Compound	Space group	System	Method	Result
tetragonal Gd$_2$NiO$_4$	I4/mmm, no. 139	-	r2SCAN+U+rVV10	calculated direct band gap 2.48 eV; calculated band gap including spin-orbit coupling 1.67 eV
orthorhombic Ba$_2$NiSi$_3$	Fmmm, no. 69	-	DFT (r2SCAN)	average Bader charge of Ba 1.22 e; average Bader charge of Ni -0.59 e; average Bader charge of Si -0.61 e
Ni8IrAl8Si2	R-3m	temperature: 900, phases: crystal	DFT (r2SCAN)	volume of the crystal at 900 K from ab initio molecular dynamics 12.67 Å³ per atom
tetragonal Ag$_2$Li$_2$S$_4$Ti	I-42m, no. 121	-	DFT (r2SCAN)	m$_e$* 2.30 m0